DFT results

| Crystal | Symmetry | Theory | net non-4f magnetic moment [μB per formula unit] |
|---|---|---|---|
| DyFe6Sn6 | Cmcm | DFT-r2SCAN | 0.00 |